[GGA-PBEsol] L12 Pd3Sn in Pm-3m: unit cell volume = 62.80 Å³, number of atoms in the cell = 4
[r²SCAN] RbK2Nb3O9 in P3m1: unit cell volume (Z = 1) = 198.5 Å³
[r²SCAN] Nb7B4C4 in Immm: unit cell volume (30 atoms) = 327.9 Å³, volume per atom = 10.93 Å³
[r²SCAN] Sn2In3Sr3 in Cmcm: unit cell volume = 1011 Å³, number of atoms in the cell = 32
[PET-OMat-S (machine-learned potential)] NbRu4CrN6 in P-3m1: unit cell volume = 117.0 Å³, number of atoms in the cell = 12
[r²SCAN] GeB31CN31 in R3m: unit cell volume (hexagonal axes) = 1164 Å³, number of atoms in the cell = 192
[HSE06+D3] bismuth selenide (Bi2Se3) in Pnma: unit cell volume (20 atoms) = 531.0 Å³
[r²SCAN] Zr4CN3 in I4/mmm: unit cell volume (Z = 2) = 197.1 Å³
[GFN1-xTB (tight binding)] ordered Sn0.125Ge0.625Si0.25 in Cmm2: unit cell volume (16 atoms) = 393.1 Å³
[r²SCAN] BaSr5As3 in Fmmm: unit cell volume (72 atoms) = 2445 Å³, volume per atom = 33.96 Å³
[MACE-MPA-0 (machine-learned potential)] bcc lead: unit cell volume = 62.99 Å³, number of atoms in the cell = 2
[GGA-PBEsol] YCu2Zn3 in P6/mmm: unit cell volume = 92.02 Å³, number of formula units Z = 1
[r²SCAN] Ni5O6 in C2/m: unit cell volume (22 atoms) = 208.3 Å³
[GFN1-xTB (tight binding)] SiGe in Pmma: unit cell volume = 92.42 Å³, number of formula units Z = 2
[r²SCAN] Nb2Ti in P63/mmc: unit cell volume = 222.1 Å³, number of formula units Z = 4
[r²SCAN+D3(BJ)] TiTaGeSi3 in C2: unit cell volume (12 atoms) = 172.4 Å³
[r²SCAN] SrAuZn3 in I4mm: unit cell volume (Z = 2) = 205.4 Å³
[GGA-PBE] barium carbonate (BaCO3) in R3m: unit cell volume (hexagonal axes) = 238.0 Å³, number of atoms in the cell = 15
[GGA-PBEsol] NbTiSi4 in F222: unit cell volume (Z = 4) = 338.2 Å³
[r²SCAN] Ti6ZrGe4 in R-3m: unit cell volume (hexagonal axes, 33 atoms) = 545.9 Å³
[PBE0] zinc-blende CdS in F-43m: unit cell volume = 203.5 Å³, number of atoms in the cell = 8
[HSE06] VTaO5 in P4/n: unit cell volume = 184.2 Å³, number of atoms in the cell = 14, volume per atom = 13.16 Å³
[MACE-MPA-0 (machine-learned potential)] ScY6BN8 in P2/m: unit cell volume (Z = 1) = 217.5 Å³
[MACE-MPA-0 (machine-learned potential)] IrAlLi2O4 in P2/m: unit cell volume (8 atoms) = 72.60 Å³, volume per atom = 9.074 Å³
[SG4] AlPd6Y2 in C2/m: unit cell volume = 313.2 Å³, number of formula units Z = 2, volume per atom = 17.40 Å³
[r²SCAN+rVV10] IrSbTe in P213: unit cell volume = 265.7 Å³, number of formula units Z = 4, volume per atom = 22.14 Å³
[HSE06] In4Al3P6As in R3m: unit cell volume (hexagonal axes) = 997.8 Å³, number of atoms in the cell = 42
[r²SCAN] Ni5Mg2Si4 in Fmmm: unit cell volume = 597.5 Å³, number of atoms in the cell = 44
[MACE-MPA-0 (machine-learned potential)] ZrHf2Sc3P6 in C2/m: unit cell volume (Z = 2) = 434.1 Å³
[r²SCAN] CsHP2O6 in C2: unit cell volume = 312.2 Å³, number of atoms in the cell = 20, volume per atom = 15.61 Å³
[GGA-PBEsol] In6P5As in Pmm2: unit cell volume (12 atoms) = 310.0 Å³
[LDA] In4CuAu in P4/mmm: unit cell volume (6 atoms) = 125.9 Å³